Simulation summary

Sr2Ag2NiO2Se2 (space group I4/mmm, No. 139) | PBEsol+DMFT | maximum dynamically screened moment of a d shell in the paramagnetic state: 1.645 μB | largest instantaneous d-shell moment m_inst: 1.734 μB
BaRhSO6 (space group P312) | PBEsol+DMFT | maximum dynamically screened moment of a d shell in the paramagnetic state: 0.779 μB | largest instantaneous d-shell moment m_inst: 1.402 μB
Re2Co3Zn (space group P-3m1, No. 164) | PBEsol+DMFT | maximum dynamically screened moment of a d shell in the paramagnetic state: 0.770 μB | largest instantaneous d-shell moment m_inst: 1.579 μB | QP mass enhancement: 1.852
Co4AlB (space group I422, No. 97) | PBEsol+DMFT | maximum dynamically screened moment of a d shell in the paramagnetic state: 0.550 μB | largest instantaneous d-shell moment m_inst: 1.498 μB | QP mass enhancement: 1.990
Ni2O3 (space group Cmcm, No. 63) | PBEsol+DMFT | maximum dynamically screened moment of a d shell in the paramagnetic state: 1.852 μB | largest instantaneous d-shell moment m_inst: 1.910 μB
InFeRh4Al2 (space group P4/mmm, No. 123) | PBEsol+DMFT (remark: not the ground state) | maximum dynamically screened moment of a d shell in the paramagnetic state: 2.987 μB | largest instantaneous d-shell moment m_inst: 3.109 μB
spinel Ni2GeO4, chromium dopant on a germanium site (Cr_Ge), site fraction 1/4 | PBEsol+DMFT | maximum dynamically screened moment of a d shell in the paramagnetic state: 1.919 μB | largest instantaneous d-shell moment m_inst: 2.240 μB
LaMnRuP2 (space group C2, No. 5) | PBEsol+DMFT | maximum dynamically screened moment of a d shell in the paramagnetic state: 0.462 μB | largest instantaneous d-shell moment m_inst: 1.962 μB | QP mass enhancement: 1.260
BaSr5Ni2O8 (space group C2) | PBEsol+DMFT | maximum dynamically screened moment of a d shell in the paramagnetic state: 1.874 μB | largest instantaneous d-shell moment m_inst: 1.917 μB
Sc6ZrNb (space group Pmm2, No. 25) | PBEsol+DMFT | maximum dynamically screened moment of a d shell in the paramagnetic state: 0.263 μB | largest instantaneous d-shell moment m_inst: 1.859 μB | QP mass enhancement: 1.039
Ru2GaAl (space group Fm-3m) | PBEsol+DMFT | maximum dynamically screened moment of a d shell in the paramagnetic state: 0.139 μB | largest instantaneous d-shell moment m_inst: 1.437 μB | QP mass enhancement: 1.210
BaIrRhO6 (space group P312, No. 149), uniaxially strained by -1% along [0001] | PBEsol+DMFT | maximum dynamically screened moment of a d shell in the paramagnetic state: 0.000 μB | largest instantaneous d-shell moment m_inst: 1.277 μB | QP mass enhancement: 1.013
Pd9Ni2Au (space group P4/mmm, No. 123) | PBEsol+DMFT | maximum dynamically screened moment of a d shell in the paramagnetic state: 0.837 μB | largest instantaneous d-shell moment m_inst: 1.054 μB
Pb2MnO3 (space group Immm, No. 71) | PBEsol+DMFT (remark: not the ground state) | maximum dynamically screened moment of a d shell in the paramagnetic state: 4.220 μB | largest instantaneous d-shell moment m_inst: 4.320 μB
Cu2MnGaSe4 (space group I-42m, No. 121), neutral gallium antisite on the manganese site (Ga_Mn), cell size N_atoms = 32 | PBEsol+DMFT | maximum dynamically screened moment of a d shell in the paramagnetic state: 4.383 μB | largest instantaneous d-shell moment m_inst: 4.441 μB
Zr6VTe2 (space group P-62m), Br substituting for Te, 25% Br | PBEsol+DMFT | maximum dynamically screened moment of a d shell in the paramagnetic state: 0.323 μB | largest instantaneous d-shell moment m_inst: 1.929 μB
VCu3 (space group Fm-3m) | PBEsol+DMFT | maximum dynamically screened moment of a d shell in the paramagnetic state: 1.498 μB | largest instantaneous d-shell moment m_inst: 2.514 μB | QP mass enhancement: 2.292
Na2MoBr6 (space group R-3, No. 148) | PBEsol+DMFT | maximum dynamically screened moment of a d shell in the paramagnetic state: 1.916 μB | largest instantaneous d-shell moment m_inst: 2.354 μB | QP mass enhancement: 3.302
RuAuCu4 (space group Pmmm, No. 47) | PBEsol+DMFT | maximum dynamically screened moment of a d shell in the paramagnetic state: 0.369 μB | largest instantaneous d-shell moment m_inst: 1.547 μB | QP mass enhancement: 1.230
1T-NbSe2 | PBEsol+DMFT | maximum dynamically screened moment of a d shell in the paramagnetic state: 0.168 μB | largest instantaneous d-shell moment m_inst: 1.707 μB | QP mass enhancement: 1.121
LaCuO3 (space group R-3c, No. 167), uniaxially strained by -1.2% along [0001] | PBEsol+DMFT | maximum dynamically screened moment of a d shell in the paramagnetic state: 0.112 μB | largest instantaneous d-shell moment m_inst: 0.940 μB | QP mass enhancement: 1.312
MgTiRhGa (space group F-43m, No. 216) | PBEsol+DMFT | maximum dynamically screened moment of a d shell in the paramagnetic state: 0.000 μB | largest instantaneous d-shell moment m_inst: 1.658 μB
Nb2W5 (space group R-3m, No. 166) | PBEsol+DMFT | maximum dynamically screened moment of a d shell in the paramagnetic state: 0.027 μB | largest instantaneous d-shell moment m_inst: 1.702 μB | QP mass enhancement: 1.022
VSn2 (space group P6422), on the lattice of NbSn2 | PBEsol+DMFT | maximum dynamically screened moment of a d shell in the paramagnetic state: 1.041 μB | largest instantaneous d-shell moment m_inst: 2.305 μB | QP mass enhancement: 1.992